DFT results

According to r2SCAN meta-GGA, Co3Rh4Cd (space group P4/mmm) has a unit cell volume of 111.2 Å³, a number of formula units Z of 1 and a volume per atom of 13.90 Å³.

According to PBE+U, LuAgMnO4 (space group Pbcm) has a unit cell volume (28 atoms) of 364.3 Å³.

According to DFT (PBEsol), HfC2 (space group Cmmm) has a unit cell volume (Z = 2) of 60.22 Å³.

According to r2SCAN meta-GGA, RhTi3V4S14 (space group P3) has a unit cell volume of 394.7 Å³, a number of atoms in the cell of 22 and a volume per atom of 17.94 Å³.

According to DFT (PBE), La2NiZnS6 (space group R-3) has a unit cell volume (hexagonal axes, 30 atoms) of 600.3 Å³.

At the rev-vdW-DF2 level, Ge2Ga2Se5 (space group P-3m1) shows a unit cell volume (9 atoms) of 200.0 Å³ and a volume per atom of 22.22 Å³.

At the r²SCAN+U level, LiHg2TiF6 (space group C2) shows a unit cell volume (Z = 2) of 320.4 Å³.

According to DFT (PBEsol), hcp Cu (space group P63/mmc) has a unit cell volume of 22.73 Å³, a number of atoms in the cell of 2 and a volume per atom of 11.36 Å³.

At the r2SCAN meta-GGA level, Al2AsN (space group Cm) shows a unit cell volume (16 atoms) of 249.9 Å³.

At the PET-OMat-S (machine-learned potential) level, TiGa3 (space group Pm-3m) shows a unit cell volume (Z = 1) of 64.03 Å³.

According to MACE-MPA-0 (machine-learned potential), BaRhGa (space group P4/nmm) (remark: doubtful: it relaxed to a cell whose proportions differ from the given one's by over 8%) has a unit cell volume of 176.0 Å³ and a number of atoms in the cell of 6.

According to DFT (PBEsol), Al2Ga2SiO8 (space group C2/m) has a unit cell volume (Z = 2) of 258.2 Å³ and a volume per atom of 9.932 Å³.

At the r2SCAN meta-GGA level, TiV2Ru5Ge2 (space group I4/mmm) shows a unit cell volume (Z = 4) of 541.6 Å³.

At the r2SCAN meta-GGA level, CsNaU2O7 (space group P4/mmm) shows a unit cell volume of 196.1 Å³, a number of atoms in the cell of 11 and a volume per atom of 17.83 Å³.

At the DFT (PBEsol) level, Fe2Pd8Ir (space group C2/m) shows a unit cell volume of 309.4 Å³ and a number of atoms in the cell of 22.

According to DFT (PBE), Ho3O3Br2Cl (space group P4/nmm) has a unit cell volume (18 atoms) of 382.1 Å³.